Computed values

| Crystal | Symmetry | Functional | E_nonpolar − E_polar [meV per atom] |
|---|---|---|---|
| CuBSe2 | Pna21 | DFT (r2SCAN) | 180 |
| TiP₂S₆ | Fdd2, orthorhombic | DFT (r2SCAN) | 582 |